Calculated properties

crystal	symmetry	functional	remark	result
RuRh	P-3m1	PBEsol	-	volume of the conventional unit cell 53.73 Å³; number of formula units Z 2
TaNiAl2	I-4m2	PBE	-	conventional cell volume (8 atoms) 118.5 Å³
GeW2O7	C2	r2SCAN+U+rVV10	-	volume of the unit cell 250.0 Å³; number of atoms in the cell 20
NbTaLi2O6	R3, No. 146	MACE-MPA-0 (machine-learned potential)	-	volume of the unit cell (hexagonal axes, 60 atoms) 658.7 Å³
NiAs-type CoS	P63/mmc	MACE-MPA-0 (machine-learned potential)	-	unit-cell volume 49.33 Å³; number of atoms in the cell 4
CoPSe	Pmn21, No. 31	r2SCAN+rVV10	-	volume of the unit cell 88.39 Å³; number of atoms in the cell 6
Mo4Ta	I4/m, No. 87	PBEsol	-	cell volume V 157.5 Å³; number of atoms in the cell 10
SrSeO3	P21/c, No. 14	r2SCAN+rVV10	-	volume of the unit cell 312.6 Å³; number of formula units Z 4
Hg3MgS2Te2	R3m, No. 160	r2SCAN	-	unit cell volume (hexagonal axes) 723.7 Å³; number of formula units Z 3; volume per atom 30.15 Å³
HfZrSn2S4Se4	P3m1	rev-vdW-DF2	-	unit cell volume 294.2 Å³; number of formula units Z 1; volume per atom 24.52 Å³
InAuNb6	Pmna, No. 53	r2SCAN	-	unit cell volume (16 atoms) 291.2 Å³
TiWMoHfO8	Pm, No. 6	AM05	-	unit cell volume 136.4 Å³; number of formula units Z 1; volume per atom 11.36 Å³
AlGa2P2N	I-4m2, No. 119	r2SCAN	-	cell volume V (12 atoms) 206.5 Å³
W2S3Se	P-3m1, No. 164	GFN1-xTB (tight binding)	doubtful: it relaxed to a cell whose proportions differ from the given one's by over 8%	conventional cell volume 209.8 Å³; number of formula units Z 2
Ni4FeY	P-6m2, No. 187	r2SCAN	-	unit cell volume (Z = 1) 81.96 Å³; volume per atom 13.66 Å³
TaSi	P213, No. 198	rev-vdW-DF2	-	unit cell volume (8 atoms) 127.6 Å³